Computed values

When Ti2Ca2BaH14 (I4/mmm, #139) is calculated with DFT (r2SCAN), the formation energy relative to the convex hull is 0.0 meV per atom, the cohesion energy is 3.12 eV/atom and the mass per unit volume is 2.96 g/cm^3.
We ran r2SCAN+rVV10 on C11H18CdO10 (P-1) and found that its formation energy relative to the convex hull is 139 meV per atom, its cohesion energy is 4.57 eV/atom and its mass per unit volume is 1.97 g/cm^3.
We ran DFT (r2SCAN) on ZnCd2NaF8 (Cmmm, #65) and found that its formation energy relative to the convex hull is 46 meV per atom, its cohesion energy is 3.34 eV/atom and its mass per unit volume is 4.63 g/cm^3.
When PuLaBaO6 (P-31c, #163) is calculated with r2SCAN+U, the formation energy relative to the convex hull is 105 meV per atom and the mass per unit volume is 6.21 g/cm^3.